First-principles data

We ran r²SCAN on HoMoO4Cl [C2/m, #12] (at 300 K) and found that its frequency below which heat is carried in 100 nm grains (50%) is 53 cm-1 and its frequency below which heat is carried in 100 nm grains (90%) is 237 cm-1.